Computed values

CsCaCuF6 (Imma)
functional: r2SCAN meta-GGA
electric field gradient V_zz at Cs: 2.07 ×10²¹ V/m²
Cs-site field-gradient asymmetry parameter: 0.90
unsigned quadrupole coupling constant (QCC) of Cs: 0.172 MHz
highest NQR transition frequency for Cs: 0.034 MHz
electric field gradient V_zz at Ca: 4.39 ×10²¹ V/m²
Ca-site field-gradient asymmetry parameter: 0.71

monoclinic HfSe3(001)/c-BN(100) junction
functional: r²SCAN+rVV10
work of separation (WoS): 0.48 J/m2
minimum interfacial distance: 2.03 angstrom
interfacial dipole: 0.20 eV